DFT results

rhombohedral barium titanate (BaTiO3), pressure: 4 GPa by PET-OMAD-S (machine-learned potential) → entropy at 298.15 K 105.50 J/(mol K) [lab value: BaTiO3 (P4mm) at ambient pressure: standard entropy 107.9 J/(mol K) (298 K)]
Mg2CdO3 in No. 164 by DFT-PBEsol → entropy at 298.15 K 114.30 J/(mol K)